crystal & space group & functional & result \\
\hline
BaPbZnO$_2$Br$_2$ & Cm & r²SCAN & volume of the unit cell (14 atoms) 328.2 Å³ \\
KTlRhMo$_2$O$_3$(PO$_4$)$_3$ & P2$_1$/m & r²SCAN+U & volume of the unit cell (Z = 2) 622.8 Å³; volume per atom 13.54 Å³ \\
Cu$_2$ZnSiSSe$_3$ & Cc & HSE06 & volume of the unit cell (32 atoms) 660.6 Å³; volume per atom 20.64 Å³ \\
Sc4ZrCo & C2/m & r²SCAN & volume of the unit cell 257.2 Å³; number of atoms in the cell 12; volume per atom 21.43 Å³ \\
Ti2Cr2CN & Imma & MACE-MPA-0 (machine-learned potential) & volume of the unit cell (Z = 4) 255.5 Å³ \\
Sr$_2$Ca$_2$Co$_3$FeO$_{12}$ & Pm & r²SCAN+U & volume of the unit cell 443.6 Å³; number of formula units Z 2 \\
In$_4$TeSe$_2$S & R3m & PET-OMat-S+D3(BJ) (machine-learned potential) & volume of the unit cell (hexagonal axes) 715.5 Å³; number of formula units Z 3 \\
Pb$_{15}$Zr$_{16}$VO$_{48}$ & P1 & r²SCAN & volume of the unit cell (80 atoms) 1164 Å³; volume per atom 14.55 Å³ \\
γ-Bi$_2$MoO$_6$ & - & r²SCAN & volume of the unit cell 501.8 Å³; number of formula units Z 4; volume per atom 13.94 Å³ \\
Li$_2$Zr$_2$Rh$_2$TlSb & P$\bar{4}$m2 & r²SCAN & volume of the unit cell (Z = 1) 134.9 Å³; volume per atom 16.86 Å³ \\
SrCdIn & Imm2 & vdW-DF-cx & volume of the unit cell (12 atoms) 339.7 Å³ \\
RuZn$_4$Cd$_2$ & I4/mmm & optB86b-vdW & volume of the unit cell (14 atoms) 239.1 Å³ \\
magnesium molybdate (MgMoO$_4$) & C2/c & PBEsol & volume of the unit cell (Z = 4) 270.3 Å³ \\
Na$_2$MnOF$_4$ & P4/m & r²SCAN+U & volume of the unit cell 105.8 Å³; number of atoms in the cell 8 \\
L12 Pd$_3$Pt & - & r²SCAN & volume of the unit cell (4 atoms) 60.03 Å³ \\
beryllium telluride (BeTe) & F$\bar{4}$3m & r²SCAN+D4 & volume of the unit cell (Z = 4) 178.8 Å³ \\
BaCaHf$_2$O$_6$ & P4/mmm & PBEsol & volume of the unit cell 140.4 Å³; number of formula units Z 1 \\
ordered ZrIBr$_{0.5}$Cl$_{0.5}$ & P1 & PET-OMat-S+D3(BJ) (machine-learned potential) & volume of the unit cell (12 atoms) 336.8 Å³ \\
lithium aluminate (LiAlO$_2$) & P3m1 & optB88-vdW & volume of the unit cell (4 atoms) 41.27 Å³; volume per atom 10.32 Å³ \\
La2SbO2 & I4/mmm & r²SCAN & volume of the unit cell 230.6 Å³; number of atoms in the cell 10; volume per atom 23.06 Å³ \\
Cu$_2$HgSnSe$_2$Te$_2$ & Fmm2 & MACE-MPA-0 (machine-learned potential) & volume of the unit cell (32 atoms) 910.1 Å³; volume per atom 28.44 Å³ \\
PbGe & P6$_3$mc & LDA & volume of the unit cell 116.8 Å³; number of formula units Z 2 \\
hexagonal In$_4$Pt$_4$Dy & P6$_3$/mmc & r²SCAN & volume of the unit cell 361.8 Å³; number of formula units Z 2 \\
W$_3$B & R$\bar{3}$c & r²SCAN & volume of the unit cell (hexagonal axes) 332.2 Å³; number of formula units Z 6 \\
Ni$_3$Cu & P4/mmm & EAM (force field) & volume of the unit cell 44.47 Å³; number of formula units Z 1; volume per atom 11.12 Å³ \\
InAl$_4$Sb$_5$ & Imm2 & r²SCAN & volume of the unit cell 610.0 Å³; number of formula units Z 2 \\
Ni$_2$Cu$_2$Zn$_3$Sn & P$\bar{4}$m2 & HSE06 & volume of the unit cell (Z = 1) 106.6 Å³ \\
Ba$_2$PtZn & Amm2 & PET-OMAD-S (machine-learned potential) & volume of the unit cell (Z = 2) 245.1 Å³; volume per atom 30.63 Å³ \\
CuAuClI & Pmm2 & PBE+D3(BJ) & volume of the unit cell (Z = 1) 94.37 Å³ \\
diiron arsenide (Fe$_2$As) & P4/nmm & r²SCAN & volume of the unit cell 83.88 Å³; number of formula units Z 2; volume per atom 13.98 Å³ \\
CsBa$_2$Bi$_4$O$_{12}$ & P4/mmm & r²SCAN+rVV10 & volume of the unit cell (19 atoms) 306.1 Å³ \\
cubic CeCs$_2$I$_6$ & Fm$\bar{3}$m & PET-OMat-S (machine-learned potential) & volume of the unit cell (36 atoms) 1826 Å³; volume per atom 50.72 Å³ \\